crystal	symmetry	functional	remark	result
monoclinic MnCaLiF6	C2/c, #15	r²SCAN+U	-	net moment 4.00 μB/formula unit
V7Se12	C2/m	r²SCAN+rVV10	-	total spin moment 0.00 μB/formula unit
orthorhombic BiGa5P4	Pmm2, #25	r²SCAN+rVV10	-	net magnetic moment per f.u. 0.00 Bohr magnetons
monoclinic CrSnP2O8	P2_1/m, #11	r²SCAN+U	-	net moment per formula unit 0.00 μB
MgWB4	Cmmm	r2SCAN	-	total magnetization 0.00 μB per formula unit
orthorhombic lithium monosilicide	Cmcm, #63	r2SCAN	-	total magnetic moment 0.00 μB/formula unit
Fe3TlGe2	P6/mmm	LDA	not the ground state	magnetic moment per formula unit 4.18 μB
L12 GaFe3	-	OFR2	-	total spin moment 7.00 μB per formula unit
orthorhombic nickel monoaluminide	Cmcm, #63	r2SCAN	-	magnetic moment per formula unit 0.00 μB
triclinic As12SeS8	P-1, #2	r²SCAN+D4	-	total spin moment per formula unit 0.00 μB
trigonal W3InO9	P-3m1, #164	r2SCAN	-	net magnetic moment 0.00 μB/formula unit
tetragonal MnAg6O4	P4_2/nmc, #137	r2SCAN	-	total spin moment per formula unit 0.00 μB
TiV2Tc2	R-3m	r2SCAN	-	net moment 0.00 μB/formula unit
cubic UBa2TlO6	Fm-3m, #225	r²SCAN+U	-	magnetic moment 0.00 μB/formula unit
hexagonal Pd2CuRh3	P-62m, #189	revPBE	another spin order may be lower	net magnetic moment 1.73 μB per formula unit
tetragonal NiCo4Sc5	P4/mmm, #123	r2SCAN	-	net moment 1.15 μB/formula unit
monoclinic copper(II) tetrachloroaluminate	C2/m, #12	r²SCAN+rVV10	the magnetic order is undecided	magnetic moment 1.00 μB/formula unit
tetragonal Ti4Sr3BaO12	P4/mmm, #123	r²SCANh	-	magnetic moment per formula unit 0.00 μB
La6MgIn	P4/mmm	r2SCAN	the magnetic order is undecided	magnetic moment per formula unit 0.25 μB
tetragonal GaMoO4	I4_1md, #109	LDA	-	magnetic moment per formula unit 0.23 μB
Ca3Cr2Si3O12	Ia-3d	revTPSS	in its own antiferromagnetic order	net magnetic moment 0.00 μB per formula unit
MgFeSn4	I4/mcm	r2SCAN	-	net magnetic moment 0.00 μB/formula unit
triclinic SnScCsS4	P-1, #2	HSEsol	-	magnetic moment 0.00 μB per formula unit
Nb3Mn2FeC	Fd-3m	r2SCAN	-	total magnetic moment 5.85 μB/formula unit